DFT results

At the DFT-r2SCAN level, HoNi₅Si₃ in Pnma, No. 62 shows a distance to the convex hull of 0.0 meV/atom, a total density of states (TDOS) at EF of 0.43 per eV per atom, an unrenormalized Sommerfeld coefficient γ0 of 9.18 mJ/(mol K²) and a crystallographic density Dx of 7.89 g/cm³.

At the DFT-r2SCAN level, Ba₃Pd₂Ag in R3̄c, No. 167 shows a distance to the convex hull of 27 meV/atom, an atomization energy per atom of 3.32 eV atom⁻¹, a total density of states (TDOS) at EF of 0.61 per eV per atom, an unrenormalized Sommerfeld coefficient γ0 of 8.58 mJ/(mol K²) and a crystallographic density Dx of 6.17 g/cm³.

According to r²SCAN+U, NaTlNiF₆ in P3̄1c, No. 163 has a CV,m at 50 K of 44.1 J/(mol K), a CV,m at 100 K of 100.8 J/(mol K), a CV,m at 200 K of 169.2 J/(mol K), a CV,m at 298 K of 195.3 J/(mol K), a CV,m at 600 K of 216.9 J/(mol K) and a CV,m at 1000 K of 221.4 J/(mol K).

At the harmonic phonons (r²SCAN, with PBEsol+U's Born charges) level, SrFeIrO₆ in P312, No. 149 shows an edge wavenumber ratio ν_high/ν_low for the first gap in the r2SCAN lattice vibration spectrum (1 in the absence of a gap) of 1.06, an E_ZPE (r2SCAN) of 68.0 meV/atom, a lattice vibrational entropy (r2SCAN, T = 298 K) of 176.4 J/(mol K) and an isochoric heat capacity at 298 K from r2SCAN harmonic lattice dynamics of 169.2 J/(mol K).

At the r²SCAN+rVV10 level, AgAuS2 in C2/m shows a vibrational entropy at 50 K of 28.4 J/(mol K), a vibrational entropy at 100 K of 61.2 J/(mol K), a vibrational entropy at 200 K of 112.0 J/(mol K), a vibrational entropy at 298 K of 147.2 J/(mol K), a vibrational entropy at 600 K of 213.6 J/(mol K) and a vibrational entropy at 1000 K of 264.0 J/(mol K).

At the DFT-r2SCAN level, MgAg₅Au₆ in Cmmm, No. 65 shows a distance to the convex hull of 10 meV/atom, an atomization energy per atom of 3.22 eV atom⁻¹, a total density of states (TDOS) at EF of 0.27 per eV per atom, an unrenormalized Sommerfeld coefficient γ0 of 7.6 mJ/(mol K²), a crystallographic density Dx of 13.94 g/cm³ and a formation energy per atom including spin-orbit coupling of -0.171 eV atom⁻¹.

According to r²SCAN, quasi-harmonic to first order, at constant pressure, with the electrons' part, if any, Tm₂BeB₃C₂ in Pmc2₁, No. 26 has a Cp(300 K) from r2SCAN of 129.6 J/(mol K).

At the PBEsol+DMFT level, Hf₂Ti₂BiSb in I4mm, No. 107 shows an electronic specific-heat coefficient γ of 12.282 mJ/(mol K²).

At the DFT-r2SCAN level, Hf5Ge3 in P63/mcm shows an average atomic volume at 300 K of 19.11 A^3/atom, a density at 300 K of 12.06 g/cm³, a B_static of 140 GPa, a bulk modulus B at 0 K of 139 GPa, a bulk modulus B at 300 K of 137 GPa and a Cp(300 K) of 195.2 J/(mol K).

At the DFT-r2SCAN level, Na₃Fe₂S₄ in Pnma, No. 62 shows a vibrational entropy at 50 K of 27.9 J/(mol K), a vibrational entropy at 100 K of 92.7 J/(mol K), a vibrational entropy at 200 K of 205.2 J/(mol K), a vibrational entropy at 298 K of 284.4 J/(mol K), a vibrational entropy at 600 K of 434.7 J/(mol K) and a vibrational entropy at 1000 K of 547.2 J/(mol K).

At the r²SCAN with the coupling to phonons level, rock-salt TiC in Fm3̄m, No. 225 shows a γ (r2SCAN) of 0.71 mJ/(mol K²). In experiments on it, the Sommerfeld coefficient is 0.51 mJ/(mol K²) (B1 (NaCl type)).

According to r²SCAN+U, Mn₃O₅F in C2/m, No. 12 has a distance to the convex hull of 40 meV/atom, a total density of states (TDOS) at EF of 0.14 per eV per atom, an unrenormalized Sommerfeld coefficient γ0 of 3.06 mJ/(mol K²) and a crystallographic density Dx of 4.96 g/cm³.

According to PBEsol+DMFT, VPt₃ in Pm3̄m, No. 221 (-1% [111] uniaxial strain) has an electronic specific-heat coefficient γ of 42.44 mJ/(mol K²).

According to r²SCAN+U, BaErMn₂O₅ in P4/nmm, No. 129 has a distance to the convex hull of 0.0 meV/atom, a total density of states (TDOS) at EF of 0.07 per eV per atom, an unrenormalized Sommerfeld coefficient γ0 of 1.44 mJ/(mol K²), a crystallographic density Dx of 7.05 g/cm³ and a net magnetic moment excluding 4f moments of 0.00 μB per formula unit.

According to DFT-r2SCAN, CsCl-type SmCd in Pm-3m has a total density of states (TDOS) at EF of 0.95 per eV per atom, an unrenormalized Sommerfeld coefficient γ0 of 4.48 mJ/(mol K²), a crystallographic density Dx of 8.00 g/cm³ and a net magnetic moment excluding 4f moments of 0.49 μB per formula unit.

According to DFT-r2SCAN, Sc2TiRh3 in P4/mmm has a distance to the convex hull of 18 meV/atom, an atomization energy per atom of 5.81 eV atom⁻¹, a total density of states (TDOS) at EF of 0.66 per eV per atom, an unrenormalized Sommerfeld coefficient γ0 of 9.30 mJ/(mol K²) and a crystallographic density Dx of 7.72 g/cm³.